Simulation summary

We ran hybrid DFT (HSE06) on an oxygen interstitial (O(i)) in ordered Sr0.25Ca0.75O in Pm-3m (remark: further charges may be stable) and found that its charge-state transition level (0/2-) referenced to the VBM is 3.04 eV and its charge-state transition level (0/2-) under the CBM is 1.98 eV.
We ran r²SCAN with HSE06 band edges on a missing gallium atom (v(Ga)) in TaGaSrO5 in C2/c (remark: further charges may be stable) and found that its charge-state transition level (2-/3-) referenced to the VBM is 1.80 eV and its charge-state transition level (2-/3-) under the CBM is 3.43 eV.
When Fe on Ba's site in tetragonal BaTiO3 in P4mm is calculated with hybrid DFT (HSE06) (remark: By its imaginary polar vibration the perfect crystal would distort at 0 K, and these numbers are for the undistorted form), the charge-state transition level (2+/+) referenced to the VBM is 0.61 eV, the charge-state transition level (2+/+) under the CBM is 2.74 eV, the charge-state transition level (+/0) referenced to the VBM is 1.75 eV and the donor ionization energy (+/0) is 1.60 eV.
We ran r²SCAN with HSE06 band edges on a missing aluminum atom (v(Al)) in AlCd2AgS4 in I-42m (remark: further charges may be stable) and found that its acceptor ionization energy (0/-) is 1.22 eV, its charge-state transition level (0/-) under the CBM is 1.25 eV, its charge-state transition level (-/2-) referenced to the VBM is 1.92 eV, its charge-state transition level (-/2-) under the CBM is 0.55 eV, its charge-state transition level (2-/3-) referenced to the VBM is 1.96 eV and its charge-state transition level (2-/3-) under the CBM is 0.51 eV.
When a rubidium-on-bismuth antisite defect (Rb(Bi)) in Rb2Bi2Se3O9F2 in Cm (2a position with (x, y, z) = (0.71, 0, 0.18)) is calculated with r²SCAN with HSE06 band edges (remark: further charges may be stable), the charge-state transition level (-/2-) referenced to the VBM is 1.35 eV and the charge-state transition level (-/2-) under the CBM is 3.18 eV.
We ran hybrid DFT (HSE06) on lanthanum on the barium site (La(Ba)) in GaInBa2O5 in Imma (remark: further charges may be stable) and found that its charge-state transition level (+/0) referenced to the VBM is 2.89 eV and its donor ionization energy (+/0) is 0.01 eV.
We ran hybrid DFT (HSE06) on Al on Zn's site in Ag2CdZn3Ga2S8 in P1 (site 1a at 0.99 0.5 0.76) and found that its charge-state transition level (+/0) referenced to the VBM is 2.63 eV and its donor ionization energy (+/0) is 0.04 eV.
When antimony on the tellurium site (Sb(Te)) in Sc2TeO6 in P42/mnm is calculated with r²SCAN with HSE06 band edges (remark: further charges may be stable), the acceptor ionization energy (0/-) is 0.61 eV and the charge-state transition level (0/-) under the CBM is 3.74 eV.
We ran hybrid DFT (HSE06) on selenium on the oxygen site (Se(O)) in amorphous aluminum-oxygen (40 at.% Al and 60 at.% O) (site-averaged) (remark: this method failed its lab check; a learned potential made the glass; the carrier often lies away from the defect; often metastable) and found that its acceptor ionization energy (0/-) is 5.60 eV and its charge-state transition level (0/-) under the CBM is -0.13 eV.
When O vacancy in BaSrTi2O6 in I4mm (site 4b at 0 0.5 0.01) is calculated with hybrid DFT (HSE06) (remark: further charges may be stable; By its imaginary polar vibration the perfect crystal would distort at 0 K, and these numbers are for the undistorted form), the charge-state transition level (2+/+) referenced to the VBM is 3.39 eV, the charge-state transition level (2+/+) under the CBM is 0.00 eV, the charge-state transition level (+/0) referenced to the VBM is 3.39 eV and the donor ionization energy (+/0) is 0.00 eV.
We ran DD-RSH-CAM on titanium on the aluminum site (Ti(Al)) in NbAl3Ca3Si2O14 in P321 and found that its charge-state transition level (+/0) referenced to the VBM is 5.12 eV, its acceptor ionization energy (0/-) is 6.10 eV and its charge-state transition level (0/-) under the CBM is 1.58 eV.
We ran DFT (r2SCAN) on the carbon–lithium complex (C(Si)–Li(i)) in α-quartz SiO2 in P3221 (remark: C_Si–Li_i can rearrange into a lower defect) and found that its charge-state transition level (+/0) referenced to the VBM is 4.65 eV and its acceptor ionization energy (0/-) is 4.89 eV.
When fluorine on the sulfur site (F(S)) in InAgSeS in Cc is calculated with r²SCAN+rVV10 with HSE06 band edges (remark: further charges may be stable), the charge-state transition level (+/-) referenced to the VBM is 1.17 eV and the charge-state transition level (+/-) under the CBM is 0.05 eV.
When the carbon–tantalum complex (C(O)–Ta(Hf)) in baddeleyite-type HfO2 is calculated with hybrid DFT (HSE06) (remark: C_O–Ta_Hf(+7) may not be converged; the host may rearrange around C_O–Ta_Hf(+5); C_O–Ta_Hf(+5) may not be converged), the charge-state transition level (7+/5+) referenced to the VBM is 1.49 eV and the charge-state transition level (7+/5+) under the CBM is 4.20 eV.
When nitrogen on the oxygen site (N(O)) in CaTe2O5 in P21/c (at (0.2, 0.52, 0.85) on a 4e lattice site) is calculated with r²SCAN with HSE06 band edges, the charge-state transition level (3+/2+) referenced to the VBM is 0.38 eV, the charge-state transition level (3+/2+) under the CBM is 4.34 eV, the charge-state transition level (2+/+) referenced to the VBM is 1.12 eV, the charge-state transition level (2+/+) under the CBM is 3.59 eV, the charge-state transition level (+/0) referenced to the VBM is 1.34 eV and the donor ionization energy (+/0) is 3.37 eV.
When interstitial O in KTlO2 in R-3m is calculated with r²SCAN with HSE06 band edges, the charge-state transition level (+/0) referenced to the VBM is 0.99 eV and the donor ionization energy (+/0) is 1.09 eV.